Calculated properties

DFT (r2SCAN) run on NaTl2AlF6 (space group Fm-3m) finished: mass per unit volume = 6.63 g/cc, decomposition energy ΔEd (compound minus competing phases) = -29 meV atom⁻¹, atomization energy per atom = 4.40 eV per atom
optB88-vdW run on Bi2S3 (space group No. 166), biaxial ε∥ = +1.5%, (0001) plane finished: minimum optical phonon frequency ω_min at the Γ point (imaginary modes negative) = 40.80 cm^-1
DFT-LDA run on CaPb3 (space group Pm-3m) (remark: doubtful) finished: density of states within about 0.2 eV of the Fermi energy = 0.366 states/eV per atom, Fermi-surface average of vF = 5.333 10⁵ m/s
DFT (r2SCAN) run on As2NbSc (space group No. 141) finished: volume = 19.0 Å³/atom
HSE03 run on graphite (C) (space group P63/mmc), +0.5% biaxial strain in the (0001) plane finished: calculated VBM–CBM gap = 0.00 eV; vs experimental value: unstrained C (graphite, P63/mmc): band gap 0.0 eV (0 K)
DFT (r2SCAN) run on MoN2Ti (space group No. 187) finished: minimum optical phonon frequency ω_min at the Γ point (imaginary modes negative) = 163.5 cm^-1, ρph(300 K) in the ab plane = 83.29 uOhm cm, phonon contribution to the c-axis resistivity at 300 K = 130.1 uOhm cm, electron-phonon coupling parameter = 1.165, electron mean free path λ (300 K) = 1.540 nm
hybrid DFT (HSE06) run on HgSSrTe (space group No. 36) finished: calculated Eg^dir = 1.32 eV
DFT (r2SCAN) run on GeRb2S3 (space group No. 12) finished: magnetic moment = 0.00 μ_B/atom